Calculated properties

[r2SCAN] Mn₃Co₃Ga₂ in Pmmm, #47: density = 7.82 g/cm³, energy above competing phases = 40 meV/atom, cohesive energy = 3.89 eV/atom, states at Fermi level = 0.53 per eV per atom
[r2SCAN+rVV10] a-As₂₆Ge₄₀Se₃₄ (remark: a learned potential made the glass): density = 4.77 g/cm³